Simulation summary

Li₃Ni₅O₁₀ (P1, triclinic), temperature: 300, grain: 50 by Boltzmann equation in PET-OMat, on a structure that the potential relaxed and DFT didn't (remark: without scattering by spins) => Tr(κL)/3 at 300 K (BTE, ML interatomic potential) 4.77 W/m·K, maximum directional lattice thermal conductivity κ_lat at T = 300 K (BTE with MLIP force constants) 6.59 W/m·K, lowest principal lattice thermal conductivity (LTC) at 300 K from a phonon BTE calculation with a machine learning potential (MLP) 2.18 W/m·K, κph anisotropy ratio (max/min, 300 K, MLFF + BTE) 3.03, Tr(κL)/3 of the isotope-pure crystal at 300 K from the phonon Boltzmann equation with an ML interatomic potential 4.80 W/m·K, κph(300 K) along a from Boltzmann transport with a machine-learned force field 5.97 W/m·K
BaO₃Sr₂ (Immm, orthorhombic), Immm order by HSE06+BSE => refractive index at λ = 589 nm from the Bethe–Salpeter equation 1.982
Au₄CuY (R3m, rhombohedral) by PBEsol => ρλ figure of merit for basal-plane transport 20.84 10⁻¹⁶ Ω m², c-axis resistivity scaling figure of merit (ρ0λ) 19.41 10⁻¹⁶ Ω m², νH 0.383, longitudinal wave velocity of the polycrystalline aggregate 3.616 km s⁻¹, aggregate shear-wave velocity VS 1.576 km s⁻¹, Debye characteristic temperature from elastic data 203.2 K
CsHoCdTe3 (Cmcm), Ba on Cs's site by r2SCAN+rVV10 with HSE06 band edges => zero-phonon line for hole capture in charge state -1 1.74 eV, lattice relaxation energy for hole capture by the -1 charge state 0.65 eV, avg. phonon energy (h⁺ capture at q = -1) 12 meV, Huang–Rhys factor (lower bound) for hole capture in the -1 charge state 54.6, classical barrier for nonradiative hole capture in charge state -1 0.46 eV, free-to-bound emission peak (radiative hole capture, initial q = -1) 1.09 eV
C₄H₁₀N₂O₁₀Zn (C2/c, monoclinic) by r2SCAN+rVV10 => Pugh's ratio B/G 4.22, vl 4.13 km s⁻¹, transverse elastic wave velocity vt 1.75 km s⁻¹, average sound speed v_avg 1.98 km s⁻¹, Debye temperature 286 K, κL,min 1.0 W/m·K
InMn₂Pd₃ (Cmmm, orthorhombic) by r²SCAN => interband imaginary permittivity ε″ at 3 eV 15, interband imaginary permittivity ε″ at 5 eV 5.6
AlCsK₂O₃ (C2/m, monoclinic) by r2SCAN shifted to the HSE06 gap => direct absorption onset at α = 1 μm⁻¹ 5.24 eV, calculated onset–gap separation (E_onset − E_gap) 0.73 eV, direct absorption onset at α = 10 μm⁻¹ 5.69 eV, absorption coefficient at 589 nm from direct transitions 0.00 per μm, theoretical maximum power conversion efficiency of a 0.5 μm thick solar cell from direct absorption 0.0 %
GaMg₃Pt₂Y₃ (P6̄2m, hexagonal) by r²SCAN => reflectance trough wavelength 400 nm, dip reflectance 47 %
Hg₂Se₅Zn₃ (Cm, monoclinic), neutral Hg on the Se site (site 2 of 3), 30-atom cell by HSE06 => calculated largest Eg near the Fermi energy 1.025 eV, calculated HOMO-LUMO gap 1.025 eV
cubic InN, -4.5% biaxial strain in the (110) plane, other dimensions held by vdW-DF3-opt1 => strain energy 67.98 meV per atom, half-trace of the in-plane stress tensor (compression negative) -16.52 GPa
FrHg3F7 (C2/m) by r²SCAN => energy above the ground-state hull 61 meV per atom, mass per unit volume 8.51 g/cm^3, formation energy per atom including spin-orbit coupling -1.791 eV atom⁻¹
Mg4Ir2B3 (C2/m) by r²SCAN => 44 component of the elastic stiffness tensor in Voigt notation 50.0 GPa, 55 component of the elastic stiffness tensor in Voigt notation 90.2 GPa, 66 component of the elastic stiffness tensor in Voigt notation 26.1 GPa, 15 component of the elastic stiffness tensor in Voigt notation 8.7 GPa, 25 component of the elastic stiffness tensor in Voigt notation -20.7 GPa, 35 component of the elastic stiffness tensor in Voigt notation -79.5 GPa
BeS₃Zn₂ (Imm2, orthorhombic) by PBEsol => average volume per atom 17.4 Å^3/atom
CuMgSe₂ (Cm, monoclinic) by r²SCAN => mass per unit volume 4.400 g/cm^3, average nearest-neighbor distance 2.420 Å, lattice parameter a 13.44 Å, length of lattice vector b 4.061 Å, c lattice constant 6.982 Å, β angle of the conventional unit cell 103.2 degrees
O₃Pd₂Rb (R3̄m, rhombohedral) by r²SCAN => modulus of the oxygen nuclear quadrupole coupling e²Qq/h 2.90 MHz, highest ν_NQR(O) 0.768 MHz
GaSe₈Zr₄ (F4̄3m, cubic) by r2SCAN+rVV10 => shear modulus μ 27 GPa, E-modulus 69 GPa